DFT results

[r2SCAN+rVV10] BaZr3Se6 (P21/m, #11): barium electric field gradient (V_zz) = 11.4 ×10²¹ V/m², electric field gradient asymmetry η at the barium nucleus = 0.97, Ba quadrupolar coupling constant C_Q (absolute value) = 65.1 MHz, maximum barium nuclear quadrupole resonance (NQR) frequency = 37.3 MHz
[r2SCAN] La2Ru7B8 (P42/m, #84): lanthanum electric field gradient (V_zz) = 20.7 ×10²¹ V/m², electric field gradient asymmetry η at the lanthanum nucleus = 0.25, La quadrupolar coupling constant C_Q (absolute value) = 103 MHz, maximum lanthanum nuclear quadrupole resonance (NQR) frequency = 22.0 MHz
[r2SCAN] weberite-type Sm3TaO7 (C2221, #20): tantalum electric field gradient (V_zz) = 27.1 ×10²¹ V/m², electric field gradient asymmetry η at the tantalum nucleus = 0.14, Ta quadrupolar coupling constant C_Q (absolute value) = 2076 MHz, maximum tantalum nuclear quadrupole resonance (NQR) frequency = 444 MHz
[r2SCAN] Hf5NiSb3 (P63/mcm, #193): nickel electric field gradient (V_zz) = 4.98 ×10²¹ V/m², electric field gradient asymmetry η at the nickel nucleus = 0.00, Ni quadrupolar coupling constant C_Q (absolute value) = 19.5 MHz, maximum nickel nuclear quadrupole resonance (NQR) frequency = 9.75 MHz, antimony electric field gradient (V_zz) = -4.07 ×10²¹ V/m², electric field gradient asymmetry η at the antimony nucleus = 0.83
[r2SCAN+U] CsNa2MoF6 (P21/c, #14): cesium electric field gradient (V_zz) = -11.9 ×10²¹ V/m², electric field gradient asymmetry η at the cesium nucleus = 0.86, Cs quadrupolar coupling constant C_Q (absolute value) = 0.990 MHz, maximum cesium nuclear quadrupole resonance (NQR) frequency = 0.195 MHz, sodium electric field gradient (V_zz) = 0.96 ×10²¹ V/m², electric field gradient asymmetry η at the sodium nucleus = 0.89
[r2SCAN] PdAg2F (P4/mmm, #123): silver electric field gradient (V_zz) = -2.66 ×10²¹ V/m², electric field gradient asymmetry η at the silver nucleus = 0.00, fluorine electric field gradient (V_zz) = 2.56 ×10²¹ V/m², electric field gradient asymmetry η at the fluorine nucleus = 0.00
[r2SCAN] SrRuPdGe2 (I-4m2, #119): germanium electric field gradient (V_zz) = -7.09 ×10²¹ V/m², electric field gradient asymmetry η at the germanium nucleus = 0.66, Ge quadrupolar coupling constant C_Q (absolute value) = 33.6 MHz, maximum germanium nuclear quadrupole resonance (NQR) frequency = 5.40 MHz
[r2SCAN+rVV10] C17H14O5S (P-1, #2): sulfur electric field gradient (V_zz) = 8.39 ×10²¹ V/m², electric field gradient asymmetry η at the sulfur nucleus = 0.12, S quadrupolar coupling constant C_Q (absolute value) = 14.1 MHz, maximum sulfur nuclear quadrupole resonance (NQR) frequency = 7.06 MHz